First-principles data

- Na$_5$CoO$_2$(CO$_3$) (space group P2, No. 3): r2SCAN+U ⟨q$_{Bader}$⟩(Na) 0.87 e, ⟨q$_{Bader}$⟩(Co) 0.30 e, ⟨q$_{Bader}$⟩(C) 2.32 e, ⟨q$_{Bader}$⟩(O) -1.39 e
- YAg$_2$O$_4$ (space group C2/c, No. 15): DFT-r2SCAN ⟨q$_{Bader}$⟩(Ag) 1.01 e, ⟨q$_{Bader}$⟩(Y) 2.29 e, ⟨q$_{Bader}$⟩(O) -1.08 e
- Ti$_2$S (space group Pnnm, No. 58): DFT-r2SCAN ⟨q$_{Bader}$⟩(Ti) 0.85 e, ⟨q$_{Bader}$⟩(S) -1.71 e
- C$_{13}$H$_{12}$O$_2$S$_2$ (space group P$\bar{1}$, No. 2): r2SCAN+rVV10 ⟨q$_{Bader}$⟩(C) -0.09 e, ⟨q$_{Bader}$⟩(H) 0.09 e, ⟨q$_{Bader}$⟩(O) -1.33 e, ⟨q$_{Bader}$⟩(S) 1.36 e
- NbRh$_5$In$_4$ (space group P4/mmm, No. 123): DFT-r2SCAN ⟨q$_{Bader}$⟩(Nb) 1.25 e, ⟨q$_{Bader}$⟩(Rh) -0.78 e, ⟨q$_{Bader}$⟩(In) 0.66 e
- La2Zn4Al3Ge (space group P-4m2): DFT-r2SCAN ⟨q$_{Bader}$⟩(La) 1.42 e, ⟨q$_{Bader}$⟩(Zn) -0.99 e, ⟨q$_{Bader}$⟩(Al) 0.63 e, ⟨q$_{Bader}$⟩(Ge) -0.75 e
- CuAg$_4$Ga$_2$ (space group Cmmm, No. 65): DFT-r2SCAN ⟨q$_{Bader}$⟩(Cu) -0.10 e, ⟨q$_{Bader}$⟩(Ag) -0.10 e, ⟨q$_{Bader}$⟩(Ga) 0.26 e
- NaTl$_2$Br$_3$ (space group Immm, No. 71): r2SCAN+rVV10 ⟨q$_{Bader}$⟩(Na) 0.88 e, ⟨q$_{Bader}$⟩(Tl) 0.66 e, ⟨q$_{Bader}$⟩(Br) -0.73 e